1. KCo4Te4 in Amm2: r²SCAN volume of the conventional unit cell 503.8 Å³, number of formula units Z 2
2. OsBe2B3 in R3m: r²SCAN volume of the conventional unit cell (hexagonal axes, Z = 3) 136.1 Å³
3. orthorhombic Ta8B11 in Imm2, No. 44: r²SCAN volume of the conventional unit cell (38 atoms) 393.7 Å³
4. monoclinic C12H14CdCl4N2 in P21/c, No. 14: r2SCAN+rVV10 volume of the conventional unit cell (Z = 2) 756.4 Å³
5. In6Bi2SbSe3 in C2/m: r²SCAN volume of the conventional unit cell 659.2 Å³, number of formula units Z 2
6. orthorhombic HgCuSBr in Pmma, No. 51: r2SCAN+D4 volume of the conventional unit cell (Z = 4) 378.4 Å³, volume per atom 23.65 Å³
7. monoclinic Al2GaSb3 in Cc, No. 9: PBEsol volume of the conventional unit cell (24 atoms) 698.2 Å³, volume per atom 29.09 Å³
8. tetragonal Pt2RuSc3 in P4/mmm, No. 123: r²SCAN volume of the conventional unit cell 102.7 Å³, number of atoms in the cell 6
9. triclinic MnGeSi2N5 in P-1, No. 2: r²SCAN volume of the conventional unit cell 601.6 Å³, number of atoms in the cell 54
10. rhombohedral ordered PbHg0.5Zn0.5S2 in R3m, No. 160: MACE-MPA-0 (machine-learned potential) volume of the conventional unit cell (hexagonal axes, 24 atoms) 697.1 Å³, volume per atom 29.05 Å³
11. monoclinic C3H2F6O4S2 in P21, No. 4: HSE06+D3 volume of the conventional unit cell (34 atoms) 432.8 Å³
12. tetragonal Pt5Co3Fe2 in P4/mmm, No. 123: PET-OMat-S (machine-learned potential) volume of the conventional unit cell (Z = 1) 136.7 Å³
13. rhombohedral sodium indate (NaInO2) in R-3m, No. 166: MS-B86bl volume of the conventional unit cell (hexagonal axes, 12 atoms) 154.8 Å³, volume per atom 12.90 Å³
14. NaMn2FeO4 in Pmn21: r2SCAN+U volume of the conventional unit cell (16 atoms) 213.6 Å³, volume per atom 13.35 Å³
15. La2TaNbN4O2 in Pm: HSE06 volume of the conventional unit cell 132.9 Å³, number of atoms in the cell 10
16. orthorhombic Cu2Rh4WMo in Cmmm, No. 65: PET-MAD-S 1.6 (machine-learned potential) volume of the conventional unit cell 218.9 Å³, number of formula units Z 2